crystal  space group  functional  shortest phase-matching SHG output wavelength [nm]  532 nm birefringence
monoclinic Zn(IO3)(OH)  Cc  crystal optics for second-harmonic generation (r2SCAN+rVV10's bands, shifted to HSE06's gap)  361  0.089